Simulation summary

## tetragonal Ag2 Ge1 Se4 Zn1 [I-4, tetragonal], V(Ge), growth conditions most conducive to defect formation
r²SCAN with HSE06 band edges results
remark: further charges may be stable
formation energy with Fermi level at valence band top (charge +2): 1.31 eV
formation energy with Fermi level at valence band top (charge +1): 1.69 eV
formation energy with Fermi level at valence band top (charge 0): 2.19 eV
formation energy with Fermi level at valence band top (charge -1): 3.23 eV
formation energy with Fermi level at valence band top (charge -2): 4.30 eV
formation energy with Fermi level at valence band top (charge -3): 5.65 eV

## tetragonal Ga1 Ni2 Sb1 Ti2 [I-42d, tetragonal], Te(Sb), growth conditions most conducive to defect formation
r²SCAN with HSE06 band edges results
remark: further charges may be stable
formation energy with Fermi level at valence band top (charge +1): -0.37 eV
formation energy with Fermi level at valence band top (charge 0): 0.33 eV

## B-Ta2O5, B(O), at (0.11, 0.45, 0.97), Wyckoff 8f, defect E_form minimized over allowed chemical potentials
r²SCAN with HSE06 band edges results
remark: further charges may be stable
formation energy with Fermi level at valence band top (charge +3): -7.37 eV
formation energy with Fermi level at valence band top (charge +1): 0.66 eV
formation energy with Fermi level at valence band top (charge 0): 4.58 eV
formation energy with Fermi level at valence band top (charge -1): 8.79 eV
formation energy with Fermi level at valence band top (charge -2): 12.89 eV

## Sr2ScGaO5 [Ima2], Zr on Sc's site, in the growth that favours it most
r²SCAN with HSE06 band edges results
remark: further charges may be stable
formation energy with Fermi level at valence band top (charge +1): -2.88 eV

## monoclinic Mg2 Se1 Te1 [Cm, monoclinic], Al(Mg), at (0.23, 0, 0.74) on Wyckoff site 2a, growth optimized to form this defect
r²SCAN+rVV10 with HSE06 band edges results
formation energy with Fermi level at valence band top (charge +1): -1.55 eV
formation energy with Fermi level at valence band top (charge -1): 4.00 eV

## hexagonal Ga1 I3 O9 [P63, hexagonal], Li(i), atomic chemical potentials pinned by the products of host decomposition
r²SCAN with HSE06 band edges results
remark: further charges may be stable
formation energy with Fermi level at valence band top (charge +1): -2.39 eV
formation energy with Fermi level at valence band top (charge 0): 1.15 eV

## monoclinic As2 S1 Se2 [C2/m, monoclinic], N(S), growth conditions most conducive to defect formation
r²SCAN+rVV10 with HSE06 band edges results
formation energy with Fermi level at valence band top (charge 0): 2.74 eV
formation energy with Fermi level at valence band top (charge -1): 2.74 eV

## tetragonal Hg1 Mg1 Se2 [P-4m2, tetragonal], Mg(Hg), growth conditions most conducive to defect formation
r²SCAN+rVV10 with HSE06 band edges results
formation energy with Fermi level at valence band top (charge +2): 0.48 eV
formation energy with Fermi level at valence band top (charge 0): -0.05 eV

## triclinic Nb3 O24 Sc11 [P1, triclinic], Zr(Sc), at (0.51, 0.51, 0.5) on Wyckoff site 1a, growth optimized to form this defect
r²SCAN with HSE06 band edges results
remark: further charges may be stable
formation energy with Fermi level at valence band top (charge +1): -3.85 eV

## orthorhombic La1 P1 S1 [Pnma, orthorhombic], Br(S), 4c site (0.01, 0.25, 0.31), most favorable growth conditions for this defect
r²SCAN with HSE06 band edges results
remark: further charges may be stable
formation energy with Fermi level at valence band top (charge +1): -0.57 eV

## triclinic Al1 K3 P2 [P-1, triclinic], Sm(K), 2i site, fractional coordinates 0.16, 0.08, 0.81, growth regime where this defect forms most readily
r²SCAN+rVV10 with HSE06 band edges results
formation energy with Fermi level at valence band top (charge +2): -0.26 eV

## ZnBe3Te4 [P-43m], Tb on Zn's site, in the growth that favours it most
r²SCAN with HSE06 band edges results
formation energy with Fermi level at valence band top (charge +1): 1.44 eV
formation energy with Fermi level at valence band top (charge 0): 3.22 eV
formation energy with Fermi level at valence band top (charge -1): 5.70 eV
formation energy with Fermi level at valence band top (charge -2): 8.53 eV

## monoclinic Cu3 Ga3 Se2 Te4 [C2, monoclinic], Si(Ga), 4c site (0.12, 1.0, 0.86), most favorable growth conditions for this defect
r²SCAN+rVV10 with HSE06 band edges results
formation energy with Fermi level at valence band top (charge +1): 0.14 eV
formation energy with Fermi level at valence band top (charge 0): 1.32 eV
formation energy with Fermi level at valence band top (charge -1): 2.64 eV

## monoclinic Cl3 Nb1 Se1 [P2/c, monoclinic], Br(Cl), 4g site at (0.36, 0.29, 0.07), under growth conditions most favorable to the defect
r²SCAN+rVV10 with HSE06 band edges results
formation energy with Fermi level at valence band top (charge 0): 0.41 eV

## orthorhombic Cu2 S3 Si1 [Cmc21, orthorhombic], V(Cu), growth conditions most conducive to defect formation
r²SCAN with HSE06 band edges results
formation energy with Fermi level at valence band top (charge 0): 1.12 eV
formation energy with Fermi level at valence band top (charge -1): 1.25 eV

## triclinic Ba4 F17 La3 [P1, triclinic], F(i), growth conditions most conducive to defect formation
r²SCAN with HSE06 band edges results
formation energy with Fermi level at valence band top (charge 0): 0.86 eV
formation energy with Fermi level at valence band top (charge -1): 1.93 eV